{"compound": "AgCu5Ti2W2", "space_group": "P4mm", "method": "PBEsol", "conventional cell volume [Å³]": 139.0, "number of atoms in the cell": 10, "volume per atom [Å³]": 13.90}
{"compound": "Cs4K2Rb2Se3S", "space_group": "Fmm2", "method": "PBEsol", "unit cell volume [Å³]": 2051, "number of formula units Z": 4}
{"compound": "Ag2CdGeS2Se2", "space_group": "Fmm2", "method": "PBEsol", "volume of the conventional unit cell (Z = 4) [Å³]": 766.1, "volume per atom [Å³]": 23.94}
{"compound": "AgY3Zn2", "space_group": "P4/mmm", "method": "vdW-DF2", "cell volume V (Z = 1) [Å³]": 147.9}
{"compound": "In2Al5As4Sb3", "space_group": "R3m", "method": "N12", "cell volume (hexagonal axes) [Å³]": 1112, "number of atoms in the cell": 42}
{"compound": "ArCl3CsZn", "space_group": "Cc", "method": "r2SCAN", "conventional cell volume (Z = 4) [Å³]": 756.5}
{"compound": "CaFSbTe2", "space_group": "P4/nmm", "method": "r²SCAN+rVV10", "conventional cell volume (10 atoms) [Å³]": 266.6}
{"compound": "NbNBr", "space_group": "Pmn21", "method": "r2SCAN", "volume of the unit cell [Å³]": 136.4, "number of formula units Z": 2}